Crystal & Space group & Method & Result \\
\hline
Sc₂GeTe₄ & C2/m & r²SCAN+rVV10 & unit cell volume 409.6 Å³; number of atoms in the cell 14 \\
LaGaSe₂ & Pmn2₁ & PBEsol & unit cell volume (Z = 2) 191.4 Å³; volume per atom 23.93 Å³ \\
In₅AlN₂Sb₄ & Pm & PBE & unit cell volume 326.1 Å³; number of atoms in the cell 12 \\
HfTi2Ta3N6 & Pmm2 & MACE-MPA-0 (machine-learned potential) & unit cell volume 126.8 Å³; number of formula units Z 1 \\
BaSrAgZn & R3m & LDA & unit cell volume (hexagonal axes, 12 atoms) 404.9 Å³ \\
pre-perovskite PbTiO3 & I4/m & r²SCAN+U & unit cell volume 590.8 Å³; number of formula units Z 8 \\
cubic InN & - & PBE & unit cell volume (Z = 4) 129.1 Å³; volume per atom 16.14 Å³ \\
AgInSe₂ & P2₁ & MACE-MPA-0 (machine-learned potential) & unit cell volume 468.6 Å³; number of formula units Z 4 \\